{"formula": "Ag1 Ga1 O6 Se2", "sg": "Pnma", "xc": "r2SCAN shifted to the HSE06 gap", "static refractive index n(0)": 1.93, "optical dielectric constant": 3.71, "refractive index at a wavelength of 589 nm": 1.96, "birefringence in the long-wavelength limit": 0.103, "birefringence at a wavelength of 589 nm": 0.112, "Vd": 38}
{"formula": "Ag1 Cr2 O8 Y1", "sg": "I4̄", "xc": "r²SCAN", "K0 [GPa]": 105}
{"formula": "Ca1 O4 Sn1 Zn1", "sg": "Imma", "xc": "r²SCAN", "n-type DOS effective mass [m0]": 0.34, "electron effective density of states (Nc) at 300 K [cm^-3]": 5e+18, "energy separation between the two lowest conduction bands [eV]": 2.78, "hole mass [m0]": 2.2, "hole density-of-states effective mass [m0]": 6.4, "effective DOS Nv (T = 300 K) [cm^-3]": 4.1e+20}
{"formula": "Au1 Bi1 Eu1 Sr1", "sg": "F4̄3m", "xc": "r2SCAN+rVV10", "ΔHf [eV atom⁻¹]": -0.96}